{"formula": "AuBaSF", "sg": "No. 67", "case": "H interstitial (Hᵢ)", "xc": "r²SCAN with HSE06 band edges", "FWHM at room temperature of the luminescence from hole capture by a centre of charge 0 [eV]": 0.34}
{"formula": "K2NiF4-type strontium orthotitanate", "case": "Al at the Ti position (Al(Ti))", "xc": "r²SCAN with HSE06 band edges", "remark": "further charges may be stable", "PL FWHM (300 K, electron capture, initial charge 0) [eV]": 0.60}
{"formula": "MgNa₂Si₅O₁₂ pyroxene", "case": "Al at the Si position (Al(Si)), site 2f at 0.5 0.85 0.25", "xc": "r²SCAN with HSE06 band edges", "remark": "further charges may be stable", "PL FWHM (300 K, electron capture, initial charge 0) [eV]": 0.94}
{"formula": "Li₂Rb₂SiO₄", "sg": "No. 2", "case": "O vacancy (V(O)), site 2i at 0.23 0.21 0.9", "xc": "r²SCAN with HSE06 band edges", "remark": "further charges may be stable", "FWHM at room temperature of the luminescence from hole capture by a centre of charge 0 [eV]": 0.74}
{"formula": "CdMgSi₂As₄", "sg": "No. 82", "case": "Si antisite on the Mg site (Si(Mg))", "xc": "r²SCAN with HSE06 band edges", "PL FWHM (300 K, electron capture, initial charge +2) [eV]": 0.29}
{"formula": "GeSi₂As₃", "sg": "No. 12", "case": "Se at the As position (Se(As)), site 4i at 0.04 0 0.33", "xc": "r²SCAN+rVV10 with HSE06 band edges", "FWHM at room temperature of the luminescence from hole capture by a centre of charge 0 [eV]": 0.33}
{"formula": "CuNb3O8", "sg": "P21/c", "case": "Mg on Cu's site", "xc": "r²SCAN with HSE06 band edges", "remark": "further charges may be stable", "FWHM at room temperature of the luminescence from hole capture by a centre of charge 0 [eV]": 0.39}
{"formula": "Zn₂MgSe₃", "sg": "No. 9", "case": "native Zn interstitial (Znᵢ)", "xc": "r²SCAN with HSE06 band edges", "remark": "further charges may be stable", "FWHM at room temperature of the luminescence from hole capture by a centre of charge 0 [eV]": 0.35}
{"formula": "scheelite-type potassium periodate", "case": "O vacancy (V(O))", "xc": "r²SCAN with HSE06 band edges", "remark": "further charges may be stable", "PL FWHM (300 K, electron capture, initial charge +1) [eV]": 0.49}
{"formula": "Bi₂CaO₄", "sg": "No. 12", "case": "H interstitial (Hᵢ)", "xc": "r²SCAN with HSE06 band edges", "remark": "further charges may be stable", "FWHM at room temperature of the luminescence from hole capture by a centre of charge 0 [eV]": 0.61}
{"formula": "SrSnO3", "sg": "Cmcm", "case": "O vacancy, site 4c at 0 0.93 0.25", "xc": "r²SCAN with HSE06 band edges", "FWHM at room temperature of the luminescence from hole capture by a centre of charge +1 [eV]": 0.60}
{"formula": "NaPO₃ (sodium metaphosphate)", "sg": "No. 2", "case": "N at the O position (N(O)), site 2i at 0.13 0.91 0.24", "xc": "r²SCAN with HSE06 band edges", "remark": "further charges may be stable", "PL FWHM (300 K, electron capture, initial charge 0) [eV]": 0.86}
{"formula": "ZrCa₂O₄", "sg": "No. 55", "case": "native Ca interstitial (Caᵢ)", "xc": "r²SCAN with HSE06 band edges", "remark": "further charges may be stable", "FWHM at room temperature of the luminescence from hole capture by a centre of charge +1 [eV]": 0.61}
{"formula": "CaAs₂O₆", "sg": "No. 162", "case": "N at the O position (N(O))", "xc": "r²SCAN with HSE06 band edges", "FWHM at room temperature of the luminescence from hole capture by a centre of charge -1 [eV]": 0.73}
{"formula": "RbZnH₂Se₂O₆Cl", "sg": "No. 13", "case": "native Cl interstitial (Clᵢ)", "xc": "r²SCAN with HSE06 band edges", "remark": "further charges may be stable", "PL FWHM (300 K, electron capture, initial charge 0) [eV]": 0.78}
{"formula": "CdBiS₂Br", "sg": "No. 12", "case": "F at the S position (F(S)), site 4i at 0.36 0 0.95", "xc": "r²SCAN with HSE06 band edges", "FWHM at room temperature of the luminescence from hole capture by a centre of charge 0 [eV]": 0.55}
{"formula": "rhombohedral lithium niobate", "sg": "No. 161", "case": "La at the Li position (La(Li))", "xc": "DD-RSH-CAM", "remark": "further charges may be stable", "PL FWHM (300 K, electron capture, initial charge +3) [eV]": 0.83}
{"formula": "diopside (calcium magnesium metasilicate)", "case": "Al at the Si position (Al(Si))", "xc": "r²SCAN with HSE06 band edges", "PL FWHM (300 K, electron capture, initial charge 0) [eV]": 0.76}
{"formula": "InF₃ (indium fluoride)", "sg": "No. 167", "case": "native In interstitial (Inᵢ)", "xc": "r²SCAN with HSE06 band edges", "remark": "further charges may be stable", "FWHM at room temperature of the luminescence from hole capture by a centre of charge +2 [eV]": 0.72}
{"formula": "Sc₂Te₃ (scandium(III) telluride)", "sg": "No. 70", "case": "Fe at the Sc position (Fe(Sc)), site 16g at 0.12 0.12 0.04", "xc": "r²SCAN+rVV10 with HSE06 band edges", "PL FWHM (300 K, electron capture, initial charge 0) [eV]": 0.24}
{"formula": "ordered Ga₀.₇₅Al₀.₂₅N", "sg": "No. 215", "case": "N vacancy (V(N))", "xc": "r²SCAN with HSE06 band edges", "PL FWHM (300 K, electron capture, initial charge +2) [eV]": 0.55}
{"formula": "GaAl2N3", "sg": "Cc", "case": "Fe on Ga's site", "xc": "r²SCAN with HSE06 band edges", "FWHM at room temperature of the luminescence from hole capture by a centre of charge -1 [eV]": 0.52}
{"formula": "double perovskite Ba2ScTaO6", "sg": "Fm-3m", "case": "Mg on Sc's site", "xc": "r²SCAN with HSE06 band edges", "PL FWHM (300 K, electron capture, initial charge 0) [eV]": 0.65}
{"formula": "MgBi₂O₄", "sg": "No. 12", "case": "Cl at the O position (Cl(O)), site 4i at 0.38 0 0.55", "xc": "r²SCAN with HSE06 band edges", "FWHM at room temperature of the luminescence from hole capture by a centre of charge 0 [eV]": 0.62}